DFT results

## orthorhombic lanthanum palladium iridium oxide (La$_{2}$PdIrO$_{6}$) (space group Ima2, orthorhombic)
r²SCAN results
net moment: 1.0 μB/formula unit

## hexagonal Ca$_{2}$Pd intermetallic (space group P$\bar{6}$2m, hexagonal)
GGA-PBEsol results
net moment: 0.00 μB/formula unit

## orthorhombic TlCrO$_{2}$Cl$_{2}$ (space group Pmm2, orthorhombic)
vdW-DF2 results
remark: another spin order may be lower
net moment: 3.00 μB/formula unit

## monoclinic Ni$_{2}$Cu$_{3}$Au$_{3}$ intermetallic (space group P2/m, monoclinic)
AM05+SOC results
net moment: 0.33 μB/formula unit

## YTiSi (space group P4/nmm)
GGA-PBE results
net moment: 0.17 μB/formula unit

## cubic LuNi$_{4}$Cd intermetallic (space group F$\bar{4}$3m, cubic)
r²SCAN results
net moment: 0.00 μB/formula unit

## tetragonal Ti$_{2}$CoPd intermetallic (space group P4/mmm, tetragonal)
r²SCAN+rVV10 results
net moment: 0.34 μB/formula unit

## rhombohedral potassium sodium nickel hydride (K$_{2}$NaNi$_{3}$H$_{9}$) (space group R$\bar{3}$m, rhombohedral)
r²SCAN results
net moment: 0.00 μB/formula unit

## tetragonal tantalum platinum silicide (Ta$_{4}$Pt$_{5}$Si$_{4}$) (space group I4/m, tetragonal)
GGA-PBE results
net moment: 0.00 μB/formula unit

## A-site-ordered perovskite LaMn$_{3}$Cr$_{4}$O$_{12}$
r²SCAN results
net moment: 0.00 μB/formula unit

## DyZrP2 (space group R-3m)
r²SCAN results
remark: 4f moments left out
net moment: 0.00 μB/formula unit

## monoclinic LiGdHg$_{30}$Se$_{8}$S$_{24}$ (space group Cm, monoclinic)
r²SCAN+rVV10 results
remark: the magnetic order is undecided
net moment: 7.00 μB/formula unit

## monoclinic lithium chromium nickel oxide (Li$_{3}$Cr$_{2}$NiO$_{6}$) (space group C2/m, monoclinic)
PBE+U results
remark: another spin order may be lower
net moment: 7.00 μB/formula unit

## monoclinic Sc$_{7}$Zr$_{3}$ intermetallic (space group C2/m, monoclinic)
r²SCAN results
net moment: 0.00 μB/formula unit

## monoclinic Mn$_{2}$Fe$_{5}$Pd$_{3}$ intermetallic (space group P2/m, monoclinic)
AM05+SOC results
remark: doubtful; another spin order may be lower
net moment: 9.17 μB/formula unit

## orthorhombic hafnium nitride (Hf$_{3}$N$_{4}$) (space group Pnma, orthorhombic)
r²SCAN results
net moment: 0.00 μB/formula unit